Cs2Ag2ZnHgSe4 (C222) was studied in r2SCAN meta-GGA (remark: doubtful: the cell and its end members may not have kept one structure), where its enthalpy of mixing ΔH_mix from the I-4m2 end members CsAgHgSe2 and CsAgZnSe2 equals -11.06 meV atom⁻¹.